Computed values

HSE predicts that CuSr<sub>2</sub>O<sub>2</sub>F<sub>2</sub> [I4/mmm, tetragonal] has a lowest optical phonon at the zone centre (negative if imaginary) of 122.2 cm⁻¹.

r²SCAN+U shifted to the HSE06 gap gives SnW<sub>3</sub>P<sub>6</sub>O<sub>24</sub> [P1, triclinic] a theoretical onset above band gap of 0.02 eV, an onset of direct absorption at 10 per μm of 3.91 eV, a direct absorption at 589 nm of 1.7 per μm and an efficiency of an ideal solar cell 0.5 μm thick by direct absorption of 23.1 %.

r²SCAN gives Ru<sub>3</sub>YSi<sub>2</sub> [P6/mmm, hexagonal] a nearest neighbours (Ru–Si) of 2.42 Å and a nearest neighbours (Y–Si) of 3.19 Å.

r²SCAN predicts that CoNi3 [P4/nmm] has a net magnetic moment of 1.0 μB per atom. Experimentally, CoNi3 (Fm-3m) has a saturation moment per atom of 0.9 μB (extrapolated to 0 K and infinite field, magnetic induction).

PBEsol + spin-orbit coupling predicts that 1T-RhTe<sub>2</sub> [P-3m1, trigonal] has a plasma energy of 5.2 eV, a root mean square Fermi speed of 0.67 ×10⁶ m/s, a states of both spins at Fermi level of 0.53 per eV per atom, an electron phonon coupling lambda of 0.61, a transport electron phonon coupling of 0.62 and a phonon energy below which half of the transport coupling lies of 10 meV.

HSE predicts that ScLuY<sub>6</sub>O<sub>2</sub> [Fm-3m, cubic] has a lowest optical phonon at the zone centre (negative if imaginary) of 48.24 cm⁻¹.

HSE06+D3 predicts that C4Br6 [R-3m] (at 4.5 GPa) has a volume of 22 Å³ per atom.

r²SCAN+U gives WVCa<sub>2</sub>O<sub>6</sub> [P2<sub>1</sub>/c, monoclinic] an energy above hull of 2 meV/atom and a density of 5.85 g/cm³.